{"formula": "CsNaS", "sg": "P4/nmm", "case": "holes", "xc": "HSE06 with spin–orbit coupling", "Seebeck coefficient α for a doping density of 1e+18/cm³ at 900 K [μV K⁻¹]": 817, "Seebeck coefficient α for a doping density of 1e+19/cm³ at 900 K [μV K⁻¹]": 619, "Seebeck coefficient α for a doping density of 1e+20/cm³ at 900 K [μV K⁻¹]": 422, "Seebeck coefficient α for a doping density of 1e+21/cm³ at 900 K [μV K⁻¹]": 238}
{"formula": "C8H10N4O4", "sg": "P-1, triclinic", "xc": "r2SCAN+rVV10", "CBM effective mass [mₑ]": 5.00}
{"formula": "lithium tin selenide (Li2SnSe3)", "sg": "Cc, monoclinic", "xc": "r2SCAN and r2SCAN+rVV10", "remark": "signs depend on the cell's orientation", "linear electro-optic coefficient r33 [pm/V]": -5.29, "linear electro-optic coefficient r11 [pm/V]": -2.38, "linear electro-optic coefficient r53 [pm/V]": -2.19, "linear electro-optic coefficient r13 [pm/V]": 1.54, "linear electro-optic coefficient r21 [pm/V]": 1.13, "linear electro-optic coefficient r42 [pm/V]": 1.01}
{"formula": "molybdenum ruthenium silicide (Mo2RuSi)", "sg": "Immm, orthorhombic", "xc": "DFT (r2SCAN)", "average Bader charge of Mo [e]": 0.36, "average Bader charge of Ru [e]": -0.73, "average Bader charge of Si [e]": 0.00}
{"formula": "potassium silver chromium oxide (KAgCrO4)", "sg": "P2_1/m, monoclinic", "xc": "r2SCAN with spin–orbit coupling", "spin splitting of the valence band [meV]": 0.00, "valence-band linear Rashba/Dresselhaus spin-splitting coefficient [eV Å]": 0.00, "spin splitting of the conduction band [meV]": 0.00, "spin-splitting strength α in the conduction band [eV Å]": 0.00}
{"formula": "Sc2GaAlN4", "sg": "P2/m", "xc": "DFT (PBEsol)", "remark": "without LO-TO splitting", "highest-frequency Γ mode without LO–TO splitting [cm^-1]": 669}
{"formula": "intermetallic Au8Zn3", "sg": "C2/m, monoclinic", "xc": "DFT (r2SCAN)", "ε″ (interband, 0.5 eV)": 41, "ε″ (interband, 0.75 eV)": 42, "ε″ (interband, 1 eV)": 46, "ε″ (interband, 1.25 eV)": 27, "ε″ (interband, 1.5 eV)": 16, "ε″ (interband, 2 eV)": 6.2}
{"formula": "amorphous Ge28S40Te32", "xc": "DFT (r2SCAN)", "remark": "a learned potential made the glass", "static relative permittivity": 12.3}
{"formula": "thallium(I) oxide", "sg": "R-3m, rhombohedral", "xc": "r2SCAN+rVV10", "formation energy per atom [eV/atom]": -0.68, "expt.": "formation enthalpy -44 kcal/mol (298 K)"}
{"formula": "K3VO3Se", "sg": "R3c", "xc": "DFT (r2SCAN)", "calculated electronic band gap [eV]": 3.35}
{"formula": "barium silver gold oxide (Ba4AgAuO6)", "sg": "Cmcm, orthorhombic", "case": "n-type carriers", "xc": "r2SCAN with spin–orbit coupling", "maximum power factor per unit relaxation time (PF/τ) at 300 K [×10¹⁰ W/(m K² s)]": 10, "maximum power factor per unit relaxation time (PF/τ) at 600 K [×10¹⁰ W/(m K² s)]": 14, "maximum power factor per unit relaxation time (PF/τ) at 900 K [×10¹⁰ W/(m K² s)]": 13}
{"formula": "strontium cobalt plutonium oxide (SrCoPuO6)", "sg": "P-31c, trigonal", "xc": "r2SCAN+U", "electron density-of-states effective mass [mₑ]": 10, "Nc at 300 K [cm⁻³]": 8.1e+20, "CB1–CB2 separation within the CBM spin channel [eV]": 0.00, "exchange splitting between the conduction band minima of the two spin channels [eV]": 0.17, "hole mass [mₑ]": 2.7, "effective hole mass for density of states calculations [mₑ]": 3.5}
{"formula": "Au2SiTe4", "sg": "I-42m", "xc": "r2SCAN+rVV10", "λ_dip (reflectance) [nm]": 530, "reflectivity at the dip wavelength [%]": 21}
{"formula": "C13H8AgF3N2O3S2", "sg": "P-1", "xc": "r2SCAN+rVV10", "CBM effective mass [mₑ]": 29.00}
{"formula": "yttrium iridium antimonide (Y2IrSb)", "sg": "Amm2, orthorhombic", "xc": "DFT (r2SCAN)", "n(Sb 5p) per atom summed over filled states": 3.8, "occupied Sb 5p band centre relative to EF [eV]": -3.02}
{"formula": "intermetallic SrCa5Au6", "sg": "Cmmm, orthorhombic", "xc": "DFT (r2SCAN)", "ε″ (interband, 0.5 eV)": 13, "ε″ (interband, 0.75 eV)": 5.0, "ε″ (interband, 1 eV)": 3.6, "ε″ (interband, 1.25 eV)": 3.3, "ε″ (interband, 1.5 eV)": 3.2, "ε″ (interband, 2 eV)": 3.5}
{"formula": "intermetallic Au2AgPd2Zn2", "sg": "C2/m, monoclinic", "xc": "hybrid DFT (HSE06)", "density of states within about 0.2 eV of the Fermi energy [states/eV per atom]": 0.240}
{"formula": "RbSmS2(10-14) [R-3m]/Zn2SnO4(001) [Imma] [spinel (100)] interface", "xc": "r2SCAN+rVV10 with HSE06 band edges", "remark": "4f levels left out", "valence band offset Ev(RbSmS2) − Ev(Zn2SnO4) [eV]": 1.36, "conduction band offset Ec(RbSmS2) − Ec(Zn2SnO4) [eV]": 1.63}
{"formula": "Pb2CoWO6", "sg": "C2/m", "case": "(10-1) surface, ending in 2 O over O", "xc": "r2SCAN+U", "surface energy γ [J m⁻²]": 0.61}
{"formula": "A-type lanthanum oxide", "case": "zirconium substitutional on lanthanum complexed with a silicon substitutional on lanthanum", "xc": "PBE0", "remark": "the host may rearrange around Si_La–Zr_La(0)", "binding energy (> 0 is attractive) for (Si_{La}–Zr_{La})^{×} from Si_{La}′ + Zr_{La}^{•} [eV]": 0.72}
{"formula": "TaSe3(001) [P2_1/m] on MoS2(0001) [P6_3/mmc]", "xc": "r2SCAN+rVV10 with HSE06 band edges", "remark": "this method failed a lab check: a barrier's change between two metals on one substrate", "φBn [eV]": 1.21, "φBp [eV]": 0.239}
{"formula": "W2MoAl", "sg": "Ama2", "xc": "DFT (r2SCAN)", "C_abs/V of a small sphere in water (400–700 nm) [μm²/μm³]": 9.1, "C_abs/V of a small sphere in water (700–1350 nm) [μm²/μm³]": 3.6}
{"formula": "lead tin bromide (PbSnBr4)", "sg": "P2/m, monoclinic", "xc": "r2SCAN+rVV10", "formation energy per atom [eV/atom]": -0.90}
{"formula": "barium titanium nitride (BaTiN2)", "sg": "I-42d, tetragonal", "xc": "PET-MAD-S 1.6 (machine-learned potential)", "volume per atom [A^3/atom]": 17.0}